Calculated properties

r²SCAN+U and HSE06 run on MnGaMoO6 (manganese gallium molybdenum oxide) (P4_2nm, tetragonal) finished: elastic tensor component C11 = 306 GPa, elastic tensor component C12 = 195 GPa, elastic tensor component C13 = 166 GPa, elastic tensor component C33 = 474 GPa, elastic tensor component C44 = 131 GPa, elastic tensor component C66 = 216 GPa
DFT (r2SCAN) run on TiAgZn4 intermetallic (P4/mmm, tetragonal) finished: net spin moment = 0.00 μB per atom
DFT (PBEsol) run on AlB2-type NbB2 finished: volume = 9.1 Å³ per atom
DFT (r2SCAN) run on CaSn2O5 (calcium tin oxide) (Cmcm, orthorhombic), 600 K finished: phonon thermal conductivity (κph) = 2.5 W m⁻¹ K⁻¹, lattice contribution to thermal conductivity in the isotopically pure limit = 2.5 W m⁻¹ K⁻¹, lattice thermal conductivity of a polycrystal with 100 nm grains = 2.1 W m⁻¹ K⁻¹, phonon thermal diffusivity = 0.92 mm²/s, volumetric heat capacity at constant volume = 2.70 MJ/(m³ K), heat-capacity-weighted relative anharmonic linewidth (% of phonon frequency) = 7.8
DFT (r2SCAN) run on YGe2 (yttrium germanide) (Cmmm, orthorhombic) finished: Y RMS displacement per axis at 0 K = 0.041 angstrom, Ge RMS displacement per axis at 0 K = 0.046 angstrom
DFT (r2SCAN) run on Ge2WN4 (P6_3/mmc, hexagonal) finished: volume = 11.5 Å³ per atom
hybrid DFT (HSE06) run on YZnSn2 intermetallic (P4/nmm, tetragonal) (remark: without LO-TO splitting) finished: top zone-centre optical mode = 182 cm⁻¹
DFT-LDA run on Pt2Sn3 intermetallic (P6_3/mmc, hexagonal) finished: near-Fermi-level density of states (DOS, window half-width ≈ 0.4 eV) = 0.324 states/eV per atom
DFT (r2SCAN) run on Hf3Zr3VBi2 intermetallic (P-62m, hexagonal) finished: volume dependence of the magnetic moment, ∂ln m/∂ln V = 4.02, K = 102 GPa
DFT (r2SCAN) run on SrMnO2 (strontium manganese oxide) (Pca2_1, orthorhombic) finished: net spin moment = 0.00 μB per atom
DFT (r2SCAN) run on chondrodite Mg5Si2O8F2, 600 K finished: κL along a in a single 100 nm grain = 3.6 W m⁻¹ K⁻¹, b-axis lattice thermal conductivity of a single 100 nm grain = 4.7 W m⁻¹ K⁻¹, grain-interior phonon thermal conductivity parallel to c at 100 nm grain size = 3.5 W m⁻¹ K⁻¹
DFT (r2SCAN) run on GaCu2TbSr2O7 (Ima2, orthorhombic), 300 K finished: κL along a in a single 100 nm grain = 1.6 W m⁻¹ K⁻¹, b-axis lattice thermal conductivity of a single 100 nm grain = 2.9 W m⁻¹ K⁻¹, grain-interior phonon thermal conductivity parallel to c at 100 nm grain size = 3.4 W m⁻¹ K⁻¹
DFT (r2SCAN) run on Mn2La2Ge2N (C2/m, monoclinic) finished: avg. Bader charge (La) = 1.56 e, avg. Bader charge (Mn) = 0.61 e, avg. Bader charge (Ge) = -1.32 e, avg. Bader charge (N) = -1.70 e
DFT (r2SCAN) run on La2FeZn2Ge4 (lanthanum iron zinc germanide) (I4/mmm, tetragonal) finished: modulus of elasticity in shear = 42.4 GPa, modulus of elasticity = 108 GPa, Poisson's ratio σ = 0.27, ρ = 7.00 g/cc, K = 78.4 GPa, universal anisotropy index A^U = 0.08
hybrid DFT (HSE06) run on ordered Sn0.2Ge0.1Si0.7 (R3m, rhombohedral) (remark: doubtful: it includes the strain energy of another functional's geometry) finished: heat of formation = 0.13 eV atom⁻¹
rVV10 run on C2H6Zn (P21/c), at 6 GPa finished: harmonic mean of the directional hole effective masses = 1.488 m₀
DFT (r2SCAN) run on RhIrZn2 intermetallic (Cm, monoclinic) (remark: metallic, and in good metals electrons carry most of the heat) finished: Pugh ratio (K/G) = 2.59, longitudinal wave velocity = 4.86 km/s, transverse elastic wave velocity vt = 2.45 km/s, Debye velocity = 2.75 km/s, characteristic Debye temperature Θ = 342 K, amorphous limit of the lattice thermal conductivity = 0.95 W m⁻¹ K⁻¹
DFT (r2SCAN) run on TiNbSnN (titanium niobium tin nitride) (P-6m2, hexagonal) finished: Sn 5p electron count per atom (filled states) = 2.8, barycentre of the filled part of the Sn 5p band referenced to the Fermi energy = -3.79 eV, N 2p electron count per atom (filled states) = 4.0, barycentre of the filled part of the N 2p band referenced to the Fermi energy = -6.04 eV
r²SCAN+rVV10 run on AuAsTe (Pca2_1, orthorhombic) finished: Pugh ratio (K/G) = 2.02, longitudinal wave velocity = 2.78 km/s, transverse elastic wave velocity vt = 1.52 km/s, Debye velocity = 1.70 km/s, characteristic Debye temperature Θ = 171 K, amorphous limit of the lattice thermal conductivity = 0.37 W m⁻¹ K⁻¹
r²SCAN+rVV10 run on Ta8In intermetallic (I4/mmm, tetragonal) finished: volume = 18.2 Å³ per atom
r²SCAN+rVV10 run on R-3m Ba2NF(0001) on P63/mmc MoTe2(0001) finished: ideal work of separation = 0.40 J m⁻², shortest interfacial contact distance = 3.02 angstrom
DFT (r2SCAN) run on MgBe13 intermetallic (Fm-3c, cubic) finished: interband contribution to ε2 at 0.5 eV = 14, interband contribution to ε2 at 0.75 eV = 15, interband contribution to ε2 at 1 eV = 16, interband contribution to ε2 at 1.25 eV = 17, interband contribution to ε2 at 1.5 eV = 25, interband contribution to ε2 at 2 eV = 33
DFT (r2SCAN) run on BaCa2Pt2 intermetallic (I4/mmm, tetragonal) finished: resistivity–mean free path product along the worst axis = 34.3 ×10⁻¹⁶ Ω m²
r²SCAN+rVV10 run on hexagonal VB2(10-12) on a chalcopyrite AgAlTe2(110) substrate (remark: this method failed a lab check: work of separation) finished: ideal work of separation = 1.96 J m⁻²
r²SCAN+U shifted to the HSE06 gap run on NbV3P6O24 (P1, triclinic) finished: n(0) = 1.99, ε_inf = 3.96, real refractive index (589 nm) = 2.66, optical anisotropy Δn in the long-wavelength limit = 0.074, Δn(589 nm) = 1.160, photon energy hν at the 1 per micron onset of direct absorption = 2.08 eV
DFT (r2SCAN) run on Sc4CBi2N (P-3m1) finished: C_abs/V of a small sphere in water (400–700 nm) = 19 μm²/μm³, C_abs/V of a small sphere in water (700–1350 nm) = 4.0 μm²/μm³
r²SCAN+rVV10 run on Dy2Sb5 (P21/m) finished: density of states at the Fermi level with spin-orbit coupling = 0.23 per eV per atom
DFT (r2SCAN) run on RbK2GeF8 (P2/m) finished: Ge 4p electron count per atom (filled states) = 0.7, VBM-referenced center of mass of the occupied Ge 4p partial DOS = -3.60 eV, F 2p electron count per atom (filled states) = 5.6, VBM-referenced center of mass of the occupied F 2p partial DOS = -1.38 eV
DFT (r2SCAN) run on K3NaTc2O8 (potassium sodium technetium oxide) (C2/m, monoclinic) finished: E above hull = 12 meV/atom, crystal binding energy relative to isolated atoms = 4.61 eV atom⁻¹, ρ = 3.30 g/cc
DFT (r2SCAN) run on MgHf2Rh4Zn (R-3m), (10-11) surface, ending in half a plane of Mg over Rh finished: γ_surf = 2.34 J m⁻²
r²SCAN+rVV10 run on P21/c La2SiO5(100) on I4/mcm Ba3SiO5(001) finished: ideal work of separation = 1.30 J m⁻², shortest interfacial contact distance = 2.19 angstrom, interface dipole Δ = 1.29 eV
r²SCAN with HSE06 band edges run on VK3O3S (P2_1/m, monoclinic), N_O, Wyck. 2e, frac. coords [0.69, 0.25, 0.52] (remark: further charges may be stable) finished: (0/−1) acceptor level above the valence band = 1.80 eV, (0/−1) acceptor level below the conduction band = 2.53 eV